Computed values

According to optB86b-vdW, ScIn4O5(OH)Cl4 in #11 has a calculated density of 4.38 g/cm^3 and a decomposition energy (negative if stable) of 40 meV per atom.
According to r2SCAN+rVV10, Co2BPSe6 in #102 has a calculated density of 4.70 g/cm^3, a decomposition energy (negative if stable) of 148 meV per atom and a cohesive energy of 3.77 eV per atom.
At the r2SCAN level, ScPdPtSn in #216 shows a calculated density of 11.00 g/cm^3, an average nearest-neighbor distance ⟨dNN⟩ of 2.836 angstrom, a unit-cell parameter a of 6.550 angstrom and a Pt-site bond length averaged over the 8 nearest neighbours of 2.836 angstrom.
According to r2SCAN, YGe4 in #164 has a calculated density of 5.56 g/cm^3, a decomposition energy (negative if stable) of 146 meV per atom, a cohesive energy of 4.19 eV per atom and a D(EF) of 0.33 per eV per atom.
At the r2SCAN+rVV10 level, NH4Mo5S10·2NH3 in Pm shows a calculated density of 3.46 g/cm^3, a decomposition energy (negative if stable) of 11 meV per atom, a cohesive energy of 4.20 eV per atom and a D(EF) of 0.24 per eV per atom.
At the r2SCAN+rVV10 level, 1T-ZrTe2 shows a calculated density of 6.20 g/cm^3, a decomposition energy (negative if stable) of -72 meV per atom, a cohesive energy of 4.72 eV per atom and a D(EF) of 0.20 per eV per atom. Experimentally, it has a density of 6.38 g/cm³ and a cohesive energy of 4.58 eV per atom (heats of formation).
According to r2SCAN, MoSi3 in #51 has a calculated density of 4.90 g/cm^3, a decomposition energy (negative if stable) of 164 meV per atom, a cohesive energy of 5.10 eV per atom and a D(EF) of 0.22 per eV per atom.
At the r2SCAN level, amorphous Co70B25Ga5 (remark: a learned potential made the glass) shows a mass density (ρ) of 8.20 g/cm^3.